First-principles data

Compound	Symmetry	Theory	Result
Ga2S5	I4/m	PET-MAD-S 1.6 (machine-learned potential)	cell volume 295.4 Å³; number of formula units Z 2
2H-AgNiO2	P63/mmc	r2SCAN+U	unit-cell volume 91.76 Å³; number of atoms in the cell 8; volume per atom 11.47 Å³
Si2Bi2O	I4/mmm	PBE+D3(BJ)	cell volume 297.7 Å³; number of formula units Z 2
DyFeSi	P4/nmm	MACE-MPA-0 (machine-learned potential)	conventional cell volume (Z = 2) 104.8 Å³
Ba2ZnO2Cl2	C2/m	SevenNet-l3i5 (machine-learned potential)	cell volume (Z = 2) 344.9 Å³; volume per atom 24.64 Å³
SnGeS2	Pmc21	rVV10	volume of the unit cell (8 atoms) 192.3 Å³
BaAg2SnS4	I222	r²SCAN	unit-cell volume (Z = 2) 406.2 Å³
InB4Sb5	Imm2	r²SCAN	cell volume V 415.9 Å³; number of atoms in the cell 20
B33 HfPt	Cmcm	rev-vdW-DF2	unit cell volume (8 atoms) 148.7 Å³; volume per atom 18.59 Å³
SnSiO4	Cmmm	LDA	unit-cell volume 116.1 Å³; number of formula units Z 2
Sr3Ag4In4	Immm	r²SCAN	cell volume V 602.1 Å³; number of formula units Z 2
Ga10Ge2O19	Cmc21	r²SCAN	volume of the unit cell (Z = 4) 1514 Å³
RuAg	P4/mmm	r²SCAN	conventional cell volume (2 atoms) 30.75 Å³
Zn2HgSn	Cm	GGA-PBEsol	conventional cell volume 160.6 Å³; number of formula units Z 2; volume per atom 20.07 Å³
TlAcTe2	R3m	r2SCAN+rVV10	unit cell volume (hexagonal axes, 12 atoms) 483.7 Å³
TaWFe2Co8	P-4m2	GGA-PBEsol	volume of the conventional unit cell (Z = 2) 272.8 Å³
Tl2PdClBr3	Amm2	HSE	volume of the unit cell (Z = 2) 493.2 Å³
Ca5Au6Zn	Immm	r²SCAN	unit cell volume (24 atoms) 531.6 Å³
Ba5Sb2O2	Ima2	r²SCAN	unit cell volume (36 atoms) 1268 Å³; volume per atom 35.22 Å³
W3GaC2	P63/mmc	r²SCAN	volume of the conventional unit cell 148.4 Å³; number of formula units Z 2; volume per atom 12.37 Å³
Zn2SeTe	I-42d	r²SCAN	cell volume V 408.3 Å³; number of formula units Z 4
Y2PtAu	Fm-3m	GGA-PBEsol	cell volume V (16 atoms) 342.9 Å³
Ba2InGeSe5	Cmc21	r2SCAN+rVV10	unit cell volume (Z = 4) 1036 Å³
LaCuAl3	Fmm2	GGA-PBEsol	cell volume 383.7 Å³; number of atoms in the cell 20; volume per atom 19.19 Å³